1. Pb<sub>2</sub>MgSSe<sub>2</sub> [Imm2]: vdW-DF3-opt2 calculated lowest direct band-gap energy E<sub>dir</sub> 1.092 eV
2. AlBN<sub>2</sub> [Pmc2<sub>1</sub>], (001) plane strained biaxially by +1%, remaining dimensions unchanged: HSE06 hybrid DFT calculated lowest direct band-gap energy E<sub>dir</sub> 5.926 eV
3. RbPbBi [P6<sub>3</sub>mc], +3% equibiaxial strain in (11-20): HSE06 hybrid DFT calculated lowest direct band-gap energy E<sub>dir</sub> 0.518 eV, E(ε) − E(0) 7.230 meV per atom, mean in-plane normal stress in the tension-positive convention 0.899 GPa
4. Al<sub>2</sub>SSe<sub>2</sub> [Cc], -1% axial strain in the [001] direction: DD-RSH-CAM calculated lowest direct band-gap energy E<sub>dir</sub> 4.200 eV